Simulation summary

## LiCaHg (space group Cmcm)
r2SCAN results
luminous transmittance T_lum for a 10 nm thin film: 40 %
width of the hyperbolic region: 0.00 eV
mean interband ε″ (800–2500 nm): 45